Calculated properties

r2SCAN meta-GGA predicts that the (100) surface of CaPtCuGa2 in I-4m2 (6.2 Å film) has a γ_surf of 1.06 J m⁻².
r2SCAN meta-GGA gives the (321) surface plane of cubic Ti3Sb a γ_surf of 1.63 J m⁻².